First-principles data

Compound; Method; Remark; Result
titanium aluminide (101) coating on niobium monoboride (010) (CrB type); r²SCAN+rVV10; -; "interfacial cleavage energy 4.07 J/m²; adhesion work (no more than twice the surface energy of the metal) 4.07 J/m²; contact angle 9 °; interfacial spacing d 2.21 Å"
P4/mmm TaRu(110) on Fm-3m Au(111); r²SCAN+rVV10; -; "work of separation (WoS) 3.38 J/m²; shortest distance across the interface 2.67 Å; ΔΦ (TaRu relative to Au) -0.463 eV"
P4/mmm TiAlN2(001) [rock salt (100)] on Pm-3m KZnF3(110), fit 3; r²SCAN+rVV10; this method failed a lab check: work of separation; work of separation (WoS) 1.41 J/m²
η′-Cu6Sn5(110)/hexagonal boron nitride (0001) stack; r²SCAN+rVV10; this method failed a lab check: work of separation; work of separation (WoS) 0.393 J/m²
cubic FeCo(110)/hexagonal PtSn(10-10) stack; r²SCAN+rVV10; -; "work of separation (WoS) 2.72 J/m²; shortest distance across the interface 2.49 Å; ΔΦ (FeCo relative to PtSn) 0.481 eV"
rhombohedral bismuth(01-15)/PbFCl-type barium hydride bromide (001) stack; r²SCAN+rVV10; this method failed a lab check: work of separation; work of separation (WoS) 0.24 J/m²
β-Mo2N(100)/hexagonal dihafnium sulfide (0001) stack; r²SCAN+rVV10; -; "work of separation (WoS) 4.77 J/m²; shortest distance across the interface 2.11 Å; ΔΦ (Mo2N relative to Hf2S) -0.45 eV"
cubic BaMoO3(110)/trigonal Cs2PtC2(10-10) stack; r²SCAN+rVV10; this method failed a lab check: work of separation; work of separation (WoS) 0.368 J/m²
tetragonal SrGa4(101)/orthorhombic lanthanum indate (001) stack; r²SCAN+rVV10; this method failed a lab check: work of separation; work of separation (WoS) 1.27 J/m²
cubic boron phosphide (110)/tetragonal copper indium sulfide (110) stack; r²SCAN+rVV10; -; "work of separation (WoS) 1.16 J/m²; shortest distance across the interface 1.89 Å; dipole potential step across the interface 0.508 eV"
Fm-3m Pt(111) on P212121 BaSiO3(001), fit 2; r²SCAN+rVV10; this method failed a lab check: work of separation; work of separation (WoS) 0.882 J/m²
hexagonal pentatitanium trisilicide (10-10)/monoclinic Lu2WO6(001) stack; r²SCAN+rVV10; this method failed a lab check: work of separation; work of separation (WoS) 3.80 J/m²